Calculated properties

According to r2SCAN+rVV10, the lead actinium bromide PbAc2Br8 [No. 12] has an energy above hull of 57 meV/atom, a cohesive energy of 4.03 eV/atom, a density of 5.75 g/cm³ and a formation energy with spin-orbit coupling of -1.940 eV/atom.

At the r2SCAN+rVV10 level, C6H10CuN2O6S [P-1] shows an energy above hull of 202 meV/atom, a cohesive energy of 4.54 eV/atom and a density of 1.96 g/cm³.